Q: What does DFT (r2SCAN) give for HfF$_{4}$ in P4$_{2}$/m (temp. 600 K)?
A: The a-axis lattice thermal conductivity is 2.6 W/m·K, the lattice thermal conductivity along [010] is 2.6 W/m·K and the lattice thermal conductivity κ$_{l}$ in the c direction is 3.9 W/m·K.

Task: estimate the DFT (r2SCAN) result for PdIrLa$_{4}$ in P2$_{1}$/m.
Answer: average net Bader charge per La atom 0.99 e, average net Bader charge per Ir atom -2.20 e and average net Bader charge per Pd atom -1.76 e

Q: What does DFT (r2SCAN) give for CrY$_{2}$O$_{6}$ in C2/c?
A: The bulk modulus K is 126 GPa.

Q: What does DFT (r2SCAN) give for CuCo$_{4}$Ti$_{3}$ in R$\bar{3}$m?
A: The main component V$_{zz}$ of the EFG tensor at Cu is 1.64 ×10²¹ V/m², the η$_{Q}$(Cu) is 0.48, the Cu quadrupolar coupling constant C$_{Q}$ (absolute value) is 8.74 MHz and the Cu NQR frequency ν$_{NQR}$ (highest line) is 4.53 MHz.